DFT results

TiTe2Se (P2_1/m) by DFT (LDA) => E_form -0.7 eV per atom
C5H8S3 (C2/c) by rVV10 => E_form -0.1 eV per atom
PbCdSn2Se4 (P2) by DFT (r2SCAN) (remark: doubtful: it includes the strain energy of another functional's geometry) => E_form -0.5 eV per atom
K2SnTe5 (I4/mcm) by r²SCAN+rVV10 => E_form -0.6 eV per atom
LiCuHfSe3 (Pnma) by DFT (r2SCAN) => E_form -1.2 eV per atom
Ba3SnS4O (R3m) by DFT-PBEsol => E_form -1.7 eV per atom
AuSnBi (C2) by r²SCAN+D3(BJ) (remark: doubtful: it includes the strain energy of another functional's geometry) => E_form 0.0 eV per atom
Ra2AgF6 (Cmce) by DFT (r2SCAN) => E_form -3.2 eV per atom
Mo4Fe4GeSi3 (Pmn2_1) by DFT-PBEsol => E_form -0.4 eV per atom
K2As2P (Fmmm) by r²SCAN+rVV10 => E_form -0.5 eV per atom
NaTaTeO6 (Imma) by DFT (r2SCAN) => E_form -2.0 eV per atom
Rb3CePm2S6 (C2/m) by r²SCAN+rVV10 => E_form -2.1 eV per atom
ScZnAl2 (P4/mmm) by DFT (r2SCAN) => E_form -0.4 eV per atom
Ag2SbGaO4 (P-3m1) by WC (remark: doubtful: it includes the strain energy of another functional's geometry) => E_form -0.9 eV per atom
GaGe2As (R3m) by DFT (r2SCAN) => E_form -0.2 eV per atom
Li5Pt2Ge4 (P-3m1) by DFT (r2SCAN) => E_form -0.5 eV per atom